Simulation summary

formula  symmetry  case  method  remark  result  lab value
indium gallium aluminum phosphide In2GaAlP4  Pmm2  -  r²SCAN  -  lowest optical phonon at the zone centre (negative if imaginary) 62.35 cm⁻¹; mean lattice thermal conductivity at 300 K 30.80 W/(m K); mean lattice thermal conductivity at 300 K with a single isotope of each element 31.19 W/(m K)  -
Sc2MgCu2  P4/mbm  -  r²SCAN  -  interband ε2 (0.5 eV) 62; interband ε2 (0.75 eV) 47; interband ε2 (1 eV) 38; interband ε2 (1.25 eV) 26; interband ε2 (1.5 eV) 14; interband ε2 (2 eV) 15  -
melt-quenched amorphous Zr-Ta-Nb-Ti-O (cation ratio Zr:Ta:Nb:Ti = 55:31:7:7)  -  -  r2SCAN+rVV10  a learned potential made the glass  density 6.17 g/cm³  -
PtO2 (platinum dioxide)  R-3m  -  r2SCAN+D4  -  computed least direct gap 2.32 eV  -
Rb2TlInBr4  P2/m  -  r2SCAN+rVV10  -  distance to the next valence band 0.61 eV  -
amorphous Si61Al15Mg13B11 oxynitride with 46% N  -  -  r2SCAN with HSE06's shift  a learned potential made the glass  computed Tauc gap 5.08 eV; refractive index at 633 nm 1.761  -
CaB4O7  P21/c  -  vdW-DF-cx  -  formation energy -2.70 eV/atom  formation enthalpy = -798.8 kcal/mol (single crystal, 298 K)
MoO2  Pnma  (111) surface  r²SCAN  -  surface energy 1.23 J/m2  -
Li2AgThCl8  P-1  -  r2SCAN+rVV10  -  distance to the next valence band of its spin 0.27 eV  -
Pb2BiAuTe2S3  Pmmn  -  r2SCAN+rVV10  -  interband ε2 (0.5 eV) 0.11; interband ε2 (0.75 eV) 0.69; interband ε2 (1 eV) 12; interband ε2 (1.25 eV) 17; interband ε2 (1.5 eV) 8.4; interband ε2 (2 eV) 8.1  -
Bi3TeSe3  P21/m  -  r2SCAN+rVV10  -  mean Bader charge (Bi) 0.92 e; mean Bader charge (Te) -0.55 e; mean Bader charge (Se) -0.74 e  -
Sc5TiN6  C2/m  -  r²SCAN  -  elastic constant (C44) 175 GPa; elastic constant (C55) 174 GPa; elastic constant (C66) 179 GPa; elastic constant (C15) 6.8 GPa; elastic constant (C25) -6.5 GPa; elastic constant (C35) 0.1 GPa  -
gold bismuth antimonide Au2BiSb3  R-3  -  r2SCAN+rVV10  -  quadrupole coupling size (Sb) 27.7 MHz; highest NQR line (Sb) 7.61 MHz  -
cobalt hafnium silicide Co2Hf3Si4  C2/m  -  PET-OMat-S (machine-learned potential)  -  bulk modulus 163 GPa  -
intermetallic Ta3Sn  P4/mmm  -  r²SCAN  -  states at the Fermi level per eV per atom of its element (Ta 5d) 1.01; states at the Fermi level per eV per atom of its element (Sn 5s) 0.015; states at the Fermi level per eV per atom of its element (Sn 5p) 0.20  -
scandium telluride Sc2Te  Immm  -  r²SCAN  -  electrons per atom (filled shells, Sc 3d) 2.0; band centre from the Fermi level (filled shells, Sc 3d) -1.40 eV; electrons per atom (filled shells, Te 5s) 1.7; band centre from the Fermi level (filled shells, Te 5s) -12.63 eV; electrons per atom (filled shells, Te 5p) 4.6; band centre from the Fermi level (filled shells, Te 5p) -4.39 eV  -
CsU(PO4)2  C2/m  -  r2SCAN+U  -  site moments (U) 0.90 μB  -
Nd3Co4Sn13  Pm-3n  -  r²SCAN  -  electrons per atom (filled shells, Sn 5p) 2.6; band centre from the Fermi level (filled shells, Sn 5p) -3.27 eV  -
MgCu2SiS2TeSe  Cc  -  r²SCAN  -  volume 21.8 Å³/atom  -
KH3Cl4  R-3c  -  r²SCAN  -  mean phonon frequency (K) 88 cm-1; mean phonon frequency (H) 1078 cm-1; mean phonon frequency (Cl) 116 cm-1  -
intermetallic CuIn4  I4/mmm  -  r²SCAN  -  resistivity times mean free path along worst axis 14.6 ×10⁻¹⁶ Ω m²  -
calcium titanium oxide CaTi2O5  Cmcm  -  r²SCAN  -  field gradient Vzz (Ca) 2.82 ×10²¹ V/m²; field gradient's asymmetry (Ca) 0.50; quadrupole coupling size (Ca) 2.79 MHz; highest NQR line (Ca) 0.582 MHz; field gradient Vzz (Ti) 2.20 ×10²¹ V/m²; field gradient's asymmetry (Ti) 0.81  -
PrSi2  I41/amd  -  r²SCAN  -  absorption of a small sphere in water (400 to 700 nm) 17 μm²/μm³; absorption of a small sphere in water (700 to 1350 nm) 4.9 μm²/μm³  -
RbNa2Ge2Br7  Imm2  -  r2SCAN+rVV10  -  formation energy -1.22 eV/atom  -